Computed values

Compound & Space group & System & measured & Theory & Remark & Result \\
\hline
C8H12Cd2O11 & P-1 & - & - & r2SCAN+rVV10 & - & effective mass of holes at 14° to the b-axis 3.2 m0; mh* (14° from a*) 5.3 m0 \\
CsLuCr2O8 & P-3m1 & - & - & HSE06 & - & computed bandgap 4.0 eV \\
Sr4Pt3Bi8 & P-4m2 & - & - & r2SCAN+rVV10 & - & real part of the dielectric constant at a wavelength of 633 nm -8.4; imaginary permittivity ε″ at 633 nm 6.3 \\
Ga2PtRhSr & P4/nmm & - & - & r2SCAN & - & elastic constant C11 151 GPa; elastic constant C12 77.2 GPa; elastic constant C13 88.7 GPa; elastic constant C33 144 GPa; elastic constant C44 36.9 GPa; elastic constant C66 36.2 GPa \\
tetragonal AgYTe2(001)/trigonal GeO2(10-11) heterojunction & - & - & - & r2SCAN+rVV10 with HSE06 band edges & - & valence band lineup (film measured from the substrate) 3.87 eV \\
DyKS2 & R-3m & temperature: 300 K & - & r2SCAN+rVV10 & - & phonon thermal conductivity 5.2 W/m-K; lattice thermal conductivity without isotope scattering 5.3 W/m-K; phonon thermal conductivity κph in grains of size 100 nm 3.6 W/m-K; lattice thermal diffusivity (D_lat) 3.4 mm²/s; volumetric specific heat at constant volume 1.53 MJ/(m³ K); anharmonic phonon line width in % of frequency (heat-capacity-weighted average) 1.4 \\
O8P2PbZr & P-3m1 & - & - & MS-PBEl & doubtful & hole effective mass (harmonic mean over directions) 4.675 m0 \\
Co2GaBiO6 & R3 & - & - & PBEsol & not the ground state & net magnetization 0.3 μB/atom \\
zinc-blende BeS & - & Cu at the Be position (Cu_Be) & - & r2SCAN with HSE06 band edges & further charges may be stable & ZPL of the conduction-band-to-defect transition (initial charge state 0) 2.02 eV; Franck-Condon shift dFC for capture of an electron by a center of charge 0 0.24 eV; mean phonon energy Eph for capture of an electron by the 0 charge state 70 meV; lower bound on the HR factor for electron capture at charge 0 3.4; classical electron capture barrier for charge state 0 3.29 eV; PL band maximum ħω_max for radiative capture of a CBM electron in charge state 0 1.78 eV \\
SrCuAu & P-6m2 & - & - & r2SCAN & - & D(EF) 0.34 per eV per atom \\
monoclinic BaCO3 & - & - & BaCO3 (aragonite type, Pnma): refractive index = 1.62 (average over the principal directions) & r2SCAN shifted to the HSE06 gap & - & refractive index at 589 nm for light polarized at 50° to a 1.54; n (E ∥ b, λ = 589 nm) 1.70; index of refraction at 589 nm for light polarized 30° from the c-axis 1.71 \\
AgCu2Sn4 & R-3m & - & - & HSE06 & - & computed bandgap 0.0 eV \\
ordered Mg0.5Zn0.5Al & I4/mmm & - & - & r2SCAN & - & volume-normalized absorption cross section of a small nanosphere in water (400–700 nm) 4.1 μm²/μm³; volume-normalized absorption cross section of a small nanosphere in water (700–1350 nm) 1.8 μm²/μm³ \\
Sr3Pd4Al7 & C2/m & - & - & r2SCAN & - & D(EF) 0.41 per eV per atom \\
CuPtSc & Cmcm & - & - & r2SCAN & - & principal EFG component Vzz at the Sc site 2.23 ×10²¹ V/m²; electric field gradient asymmetry η at the scandium nucleus 0.75; absolute value of eQV_zz/h at the scandium nucleus 11.8 MHz; maximum scandium nuclear quadrupole resonance (NQR) frequency 2.39 MHz; principal EFG component Vzz at the Cu site -1.43 ×10²¹ V/m²; electric field gradient asymmetry η at the copper nucleus 0.19 \\
SrLaSbTe & R3m & Sb on Te's site & - & HSE06 & - & (1−/0) charge transition level above the VBM 0.03 eV; (1−/0) charge transition level below the CBM 0.89 eV \\